formula; space group; functional; net moment [μB/formula unit]
KFeMo₂O₈; P3̄m1, No. 164; r2SCAN+U; 0.00